When InRhZr (P-62m) is calculated with a learned potential, harmonic, at constant volume, without any electrons' part, on a structure that the potential relaxed and DFT didn't, the MLIP harmonic CV(298 K) is 71.7 J/(mol K).